* K2HfF4BrCl (Cm): DFT (LDA) (remark: doubtful: it includes the strain energy of another functional's geometry) ΔH$_{mix}$ relative to K$_{2}$HfF$_{4}$Cl$_{2}$ (C2/m) and K$_{2}$HfF$_{4}$Br$_{2}$ (C2/m) -3.243 meV per atom